Calculated properties

crystal & symmetry & theory & result & experiment \\
\hline
tetragonal Ti3CuZn2 intermetallic & P4/mmm, No. 123 & DFT-r2SCAN & energy above hull 25 meV/atom; cohesive energy 3.68 eV/atom; states at Fermi level 0.56 per eV per atom; unenhanced Sommerfeld coefficient 7.98 mJ/(mol K²); density 6.24 g/cm³ & - \\
tetragonal WNi4 intermetallic & I4/m, No. 87 & PET-OMAD-S (machine-learned potential) & mean linear thermal expansion coefficient at 300 K 9.416 10⁻⁶/K; mean Grüneisen parameter at 300 K 1.992; heat capacity at constant pressure at 300 K 117.60 J/(mol K); entropy at 298.15 K 144.55 J/(mol K) & heat capacity = 29 cal/(mol K) (298 K) \\